DFT results

Q: What does DFT (r2SCAN) give for tetragonal Sc₄Pd₁₅In [P4/mmm]?
A: The energy above hull is 3 meV/atom, the cohesive energy is 4.79 eV/atom, the states at Fermi level is 0.62 per eV per atom, the unenhanced Sommerfeld coefficient is 29.2 mJ/(mol K²) and the density is 9.97 g/cm³.

Q: What does DFT (r2SCAN) give for tetragonal Y₂Re₃Si₅ [P4/mnc]?
A: The energy above hull is 0.0 meV/atom, the cohesive energy is 6.05 eV/atom, the states at Fermi level is 0.35 per eV per atom, the unenhanced Sommerfeld coefficient is 8.2 mJ/(mol K²), the density is 8.80 g/cm³ and the formation energy with spin-orbit coupling is -0.609 eV/atom.

Q: What does DFT (r2SCAN) give for orthorhombic SrIrIn₄ [Cmcm]?
A: The energy above hull is 21 meV/atom, the cohesive energy is 3.54 eV/atom, the states at Fermi level is 0.43 per eV per atom, the unenhanced Sommerfeld coefficient is 6.06 mJ/(mol K²), the density is 8.38 g/cm³ and the formation energy with spin-orbit coupling is -0.456 eV/atom.

Task: estimate the DFT (r2SCAN) result for rhombohedral SrAg₂Al [R3̄m].
Answer: energy above hull 35 meV/atom, cohesive energy 3.04 eV/atom, states at Fermi level 0.48 per eV per atom, unenhanced Sommerfeld coefficient 4.48 mJ/(mol K²) and density 5.55 g/cm³